DFT results

- PuPbAg2Cl8 (P-1, #2): r2SCAN+rVV10 electron effective mass 33.00 m₀